Calculated properties

## W3Pb (Pm-3n)
N12 results
volume of the conventional unit cell: 137.2 Å³
number of formula units Z: 2